r2SCAN predicts that tetragonal Cs1 H4 N2 O2 P1 in P43212 has a ΔE_hull of 0.0 meV per atom, an atomization energy per atom of 4.02 eV/atom and a calculated density of 3.12 g/cm³.
r2SCAN+rVV10 gives trigonal Ca3 S2 Te1 in P-3m1 an rms atomic displacement of calcium per Cartesian direction at 298 K of 0.095 angstrom, an rms atomic displacement of tellurium per Cartesian direction at 298 K of 0.089 angstrom and an rms atomic displacement of sulfur per Cartesian direction at 298 K of 0.090 angstrom.
r2SCAN gives trigonal Cs1 Ge1 I1 O6 in P312 (remark: doubtful: two programs disagree under PBEsol) a unit-cell parameter a of 5.042 angstrom and an average nearest-neighbour interatomic distance of 2.022 angstrom.
r2SCAN+rVV10 gives rhombohedral Br1 F1 I1 U1 in R3m an electron effective mass m_n* (density of states) of 1.1 m_0, a N_c at room temperature of 3.1e+19 cm^-3, an energy distance to the next-lowest conduction band with the same spin orientation of 0.37 eV, a separation between the spin-up and spin-down conduction band minima of 0.65 eV, an effective mass of a hole (m*_h) of 33 m_0 and a hole DOS mass m_dh of 19 m_0.
r2SCAN gives cubic ordered Mg0.25Cd0.75O(210) surface in P-43m (terminated by a half layer of Cd over O, Mg (out of MgCd) and O, from the bulk band edges) a valence band maximum below the vacuum level of 5.5 eV.
r2SCAN+rVV10 with HSE06 band edges predicts that a Si monovacancy (V_Si) in orthorhombic Cs1 S4 Si1 Sm1 in P212121 (in the growth limit that most favours this defect) has a formation energy (charge +2, Fermi level at VBM) of -0.77 eV, a formation energy (charge +1, Fermi level at VBM) of 0.59 eV, a formation energy (charge 0, Fermi level at VBM) of 1.55 eV, a formation energy (charge -1, Fermi level at VBM) of 4.02 eV, a formation energy (charge -2, Fermi level at VBM) of 6.03 eV and a formation energy (charge -3, Fermi level at VBM) of 9.61 eV.
r2SCAN predicts that tetragonal Br4 Cl2 Na2 Se1 in I4/m has an electron band mass of 0.88 m_0.
the study of a defect (r2SCAN, against HSE06's band edges) gives an interstitial Co atom (Co_i) in monoclinic ordered In0.5GaAl0.5O3 in C2/c a defect formation energy at mid-gap under the most favorable growth conditions of 1.32 eV and a midgap interstitial formation energy E_form relative to the elemental phase of 1.32 eV.
r2SCAN+rVV10 gives rhombohedral F13 K1 Zr3(20-25) surface in R-3m a surface energy σ of 0.4 J/m^2.
r2SCAN predicts that Fe as a dilute alloying solute in rhombohedral Al12 Eu2 Mn5 in R-3m (remark: it replaces Mn; with a chemical potential of -0.49 eV for the replaced atom) has a solution energy relative to the elemental solute of -0.37 eV.
r2SCAN+rVV10 predicts that hexagonal Ba2 Cu1 Rh1 in P63/mmc has an interband ε_2 at 0.5 eV of 49, an interband ε_2 at 0.75 eV of 34, an interband ε_2 at 1 eV of 22, an interband ε_2 at 1.25 eV of 11, an interband ε_2 at 1.5 eV of 12 and an interband ε_2 at 2 eV of 12.
r2SCAN+rVV10 predicts that hexagonal S1 Se1 Tl1 Y1 in P-6m2 has an electron band mass of 0.69 m_0.
r2SCAN predicts that tetragonal Cu2 K2 S4 Ti1 in P42/mcm has a K-site V_zz of -0.65 ×10²¹ V/m², a K-site field-gradient asymmetry parameter of 0.81, a K quadrupolar coupling constant C_Q (absolute value) of 0.953 MHz, a highest nuclear quadrupole resonance frequency of potassium of 0.526 MHz, a Cu-site V_zz of 1.74 ×10²¹ V/m² and a Cu-site field-gradient asymmetry parameter of 0.41.
r2SCAN + spin-orbit coupling predicts that electron transport in orthorhombic Ag1 Cu1 S1 in Cmcm (remark: The undoped crystal's own electrons and holes change the coefficient by 10 μV/K or more up to 10¹⁹ per cm³ at 600 K and up to 10¹⁹ at 900 K, and the second set's often at heavier doping and lower temperature too. Those values hang on the gap, and on giving electrons and holes the same relaxation time. r2SCAN usually makes a gap too narrow. HSE06 gives these bands a gap of 1.04 eV) has an absolute Seebeck coefficient S(T = 900 K) at doping level N = 1e+19 cm⁻³ of -228 uV/K, an absolute Seebeck coefficient S(T = 900 K) at doping level N = 1e+20 cm⁻³ of -311 uV/K and an absolute Seebeck coefficient S(T = 900 K) at doping level N = 1e+21 cm⁻³ of -133 uV/K.
r2SCAN predicts that orthorhombic Ir5 Mn3 in Cmmm has a theoretical band gap including spin-orbit coupling of 0.00 eV.
r2SCAN predicts that monoclinic Al2 Ge4 Mo3 in C2 has a stiffness coefficient c44 of 123 GPa, a stiffness coefficient c55 of 112 GPa, a stiffness coefficient c66 of 135 GPa, a stiffness coefficient c15 of 3.1 GPa, a stiffness coefficient c25 of -2.6 GPa and a stiffness coefficient c35 of 6.4 GPa.